Computed values

[r2SCAN] glaserite-type K₃HoV₂O₈, (0001) slab, terminated by half a layer of K, with O beneath: displacement of surface potassium atoms away from the middle of the slab = -0.23 Å